First-principles data

1. spinel MgIn2S4, at 600 K: r2SCAN upper cut-off frequency enclosing 50% of the integrated spectral thermal conductivity κ(ω) 33 1/cm, upper cut-off frequency enclosing 90% of the integrated spectral thermal conductivity κ(ω) 94 1/cm
2. Cs2LiMnO4 (Cmc21): r2SCAN+U Li-site Vzz 0.114 ×10²¹ V/m², (Vxx − Vyy)/Vzz at the Li site 0.23, absolute value of eQV_zz/h at the lithium nucleus 0.110 MHz, maximum lithium nuclear quadrupole resonance (NQR) frequency 0.055 MHz, Mn-site Vzz -0.80 ×10²¹ V/m², (Vxx − Vyy)/Vzz at the Mn site 0.17
3. NiWO4 (C2/m): r2SCAN+U electron effective mass 2.70 m₀
4. Na5CuF8 (Cmmm): r2SCAN absolute difference between majority- and minority-spin VBM energies 0.25 eV, energy separation between the spin-up and spin-down conduction band minima 4.81 eV
5. Tb3CuSiS7 (P63): r2SCAN nearest-neighbour Si–S distance 2.10 Å, nearest-neighbour Cu–S distance 2.23 Å, nearest-neighbour Tb–S distance 2.77 Å
6. RbAgI2 (Cmcm): r2SCAN+rVV10 mh* (∥ c) 0.43 m₀, hole effective mass along a 4.3 m₀
7. Nb2Fe (I4/mmm), double counting: fixed, bands: pbesol, kelvin: 600: PBEsol+DMFT at 600 K with a fixed double counting magnetic-ion character at the poorer band edge in DMFT, set to 0 if gapless or if a wide band determines the gap 0.00 %
8. sulvanite Cu3VS4 (P-43m), Cu-on-vanadium antisite, in the growth that favours it most: r2SCAN with HSE06 band edges formation energy (charge -2, Fermi level at VBM) 4.43 eV, formation energy (charge -3, Fermi level at VBM) 7.00 eV
9. CaLuCuTe3 (P21/m): r2SCAN+rVV10 mean atomic volume 28.1 Å3/atom
10. Cs2Ag2US4 (C2/m): HSE06 calculated Eg^dir 2.26 eV
11. C22H18N4O2 (P-1): r2SCAN+rVV10 E above hull 214 meV per atom, E_coh 5.21 eV/atom, ρ_calc 1.46 g/cc
12. Sr4BiAs (Cmcm): PET-OMAD-S (machine-learned potential) bulk modulus 28 GPa
13. Au2AgPdIn2 (P-4m2): PBEsol+SOC DOS near EF (about ±0.2 eV) 0.405 states/eV per atom
14. Ca4LaPd5 (P4/mmm): r2SCAN mean atomic volume 22.2 Å3/atom
15. BaCoPaO5 (C2/c): r2SCAN+U mean atoms-in-molecules (AIM) charge on Ba 1.63 e, mean atoms-in-molecules (AIM) charge on Co 1.65 e, mean atoms-in-molecules (AIM) charge on Pa 2.97 e, mean atoms-in-molecules (AIM) charge on O -1.25 e
16. AcAg2Zn3 (P6/mmm): r2SCAN electron occupation of the 3d subshell per zinc atom 10, band center ε_3d − EF of occupied Zn states -7.38 eV
17. LaCr2Ge2C (P4/mmm): PBEsol+DMFT maximum long-time d-shell magnetic moment in the paramagnetic phase 1.115 μ_B, instantaneous d-shell moment (maximum over sites) 2.228 μ_B, effective mass enhancement 2.233
18. C4H4ClN3 (P21/c): r2SCAN+rVV10 stiffness matrix element C44 6.9 GPa, stiffness matrix element C55 1.3 GPa, stiffness matrix element C66 6.7 GPa, stiffness matrix element C15 -0.1 GPa, stiffness matrix element C25 -2.5 GPa, stiffness matrix element C35 -5.3 GPa
19. HgCd5O6 (C2/m): r2SCAN mercury phonon band centre 88 1/cm, cadmium phonon band centre 128 1/cm, oxygen phonon band centre 308 1/cm
20. BaScTe2 (R-3m): r2SCAN+rVV10 shear modulus 27.4 GPa, Young's modulus (Y) 69.2 GPa, negative ratio of transverse to axial strain 0.26, ρ_calc 5.60 g/cc, modulus of hydrostatic compression 48.1 GPa, universal elastic anisotropy (AU) 1.8
21. Mn2GeTe4 olivine (001): r2SCAN+rVV10 (remark: perhaps lowered by a distortion) γ_surf 0.51 J/m²
22. FeVAsO6 (P42nm), at 300 K: r2SCAN+U upper cut-off frequency enclosing 50% of the integrated spectral thermal conductivity κ(ω) 98 1/cm, upper cut-off frequency enclosing 90% of the integrated spectral thermal conductivity κ(ω) 248 1/cm
23. Pt2Pd3 (I4/mmm), +0.5% biaxial strain in the (110) plane: r2SCAN (remark: without LO-TO splitting) ω_max(Γ) 201 1/cm
24. Bi2Mo3O12 (P21/c): r2SCANh formation energy -1.87 eV/atom